First-principles data

Q: What does r2SCAN, quasi-harmonic to first order, at constant pressure, with the electrons' part, if any give for NiAs-type BaO (P6₃/mmc)?
A: The heat capacity at constant pressure at room temperature (r2SCAN) is 47.8 J/(mol K).
In the lab, BaO (Fm-3m) shows a heat capacity of 47.78 J/(mol K).

Q: What does r2SCAN+rVV10 give for K₂Rb₃S₆U (C2/m)?
A: The distance to the convex hull is 72 meV atom⁻¹, the cohesive energy of the solid is 3.78 eV per atom, the N(EF) is 0.84 per eV per atom, the Sommerfeld parameter γ from the bare DOS at EF is 23.8 mJ/(mol K²), the D_calc is 3.44 g/cm^3 and the formation energy with SOC is -1.395 eV per atom.

Task: estimate the DFT (r2SCAN) result for AlCdPSe (R3m).
Answer: entropy S at T = 298.15 K 123.80 J/(mol K)

Task: estimate the DFT (r2SCAN) result for γ-NOTa.
Answer: phonon contribution to the entropy (T = 50 K) 4.2 J/(mol K), phonon contribution to the entropy (T = 100 K) 15.3 J/(mol K), phonon contribution to the entropy (T = 200 K) 39.0 J/(mol K), phonon contribution to the entropy (T = 298 K) 59.1 J/(mol K), phonon contribution to the entropy (T = 600 K) 102.9 J/(mol K) and phonon contribution to the entropy (T = 1000 K) 138.9 J/(mol K)

Q: What does DFT (r2SCAN) give for Sc2RhCu (Pmma)?
A: The distance to the convex hull is 1 meV atom⁻¹, the cohesive energy of the solid is 5.02 eV per atom, the N(EF) is 0.52 per eV per atom, the Sommerfeld parameter γ from the bare DOS at EF is 4.96 mJ/(mol K²) and the D_calc is 6.34 g/cm^3.

Task: estimate the r2SCAN+U result for FeCrV4O12 (C2).
Answer: phonon contribution to the entropy (T = 50 K) 18 J/(mol K), phonon contribution to the entropy (T = 100 K) 72 J/(mol K), phonon contribution to the entropy (T = 200 K) 203 J/(mol K), phonon contribution to the entropy (T = 298 K) 319 J/(mol K), phonon contribution to the entropy (T = 600 K) 578 J/(mol K) and phonon contribution to the entropy (T = 1000 K) 794 J/(mol K)

Q: What does PBEsol+DMFT give for AlNiP (P4/nmm)?
A: The electronic specific heat coefficient is 0.810 mJ/(mol K²).

Q: What does r2SCAN+rVV10 give for BrCuH₆N₂ (C2/c)?
A: The heat capacity Cv at 50 K is 44 J/(mol K), the heat capacity Cv at 100 K is 72 J/(mol K), the heat capacity Cv at 200 K is 101 J/(mol K), the heat capacity Cv at 298 K is 120 J/(mol K), the heat capacity Cv at 600 K is 159 J/(mol K) and the heat capacity Cv at 1000 K is 189 J/(mol K).

Q: What does DFT (r2SCAN) give for BiNNiO (P4/nmm)?
A: The distance to the convex hull is 421 meV atom⁻¹, the cohesive energy of the solid is 3.81 eV per atom, the N(EF) is 0.20 per eV per atom, the Sommerfeld parameter γ from the bare DOS at EF is 1.88 mJ/(mol K²), the D_calc is 9.14 g/cm^3 and the formation energy with SOC is -0.063 eV per atom.

Task: estimate the r2SCAN+rVV10 result for CCa₂I (P2/m).
Answer: distance to the convex hull 64 meV atom⁻¹, cohesive energy of the solid 4.15 eV per atom, N(EF) 0.47 per eV per atom, Sommerfeld parameter γ from the bare DOS at EF 4.48 mJ/(mol K²), D_calc 3.39 g/cm^3 and formation energy with SOC -0.745 eV per atom

Task: estimate the DFT (r2SCAN) result for AgO₂₄P₆Sn₄ (P1̄).
Answer: phonon contribution to the entropy (T = 50 K) 49 J/(mol K), phonon contribution to the entropy (T = 100 K) 164 J/(mol K), phonon contribution to the entropy (T = 200 K) 399 J/(mol K), phonon contribution to the entropy (T = 298 K) 602 J/(mol K), phonon contribution to the entropy (T = 600 K) 1071 J/(mol K) and phonon contribution to the entropy (T = 1000 K) 1474 J/(mol K)

Task: estimate the r2SCAN, harmonic, at constant volume result for Ho₂S₂Te (Immm).
Answer: CV(298 K) from r2SCAN harmonic phonons 117.5 J/(mol K)

Q: What does DFT (r2SCAN) give for CrMo₂Ta (P4mm)?
A: The distance to the convex hull is 147 meV atom⁻¹, the cohesive energy of the solid is 5.67 eV per atom, the N(EF) is 0.45 per eV per atom, the Sommerfeld parameter γ from the bare DOS at EF is 4.24 mJ/(mol K²), the D_calc is 11.61 g/cm^3 and the formation energy with SOC is 0.007 eV per atom.

Q: What does r2SCAN+rVV10 give for MgSe₃Zr (P2₁/m)?
A: The heat capacity Cv at 50 K is 39.0 J/(mol K), the heat capacity Cv at 100 K is 82.0 J/(mol K), the heat capacity Cv at 200 K is 110.5 J/(mol K), the heat capacity Cv at 298 K is 118.0 J/(mol K), the heat capacity Cv at 600 K is 123.0 J/(mol K) and the heat capacity Cv at 1000 K is 124.0 J/(mol K).

Q: What does PBEsol+DMFT give for Co₅Cu₃ (R3̄m) ((0001) biaxial strain, ε∥ = +2.25%, ε⊥ = 0)?
A: The electronic specific heat coefficient is 205.44 mJ/(mol K²).

Q: What does PBEsol+DMFT give for Nb4VCrC2N4 (Cm) (+1.5% biaxial strain in the (100) plane)?
A: The electronic specific heat coefficient is 14.92 mJ/(mol K²).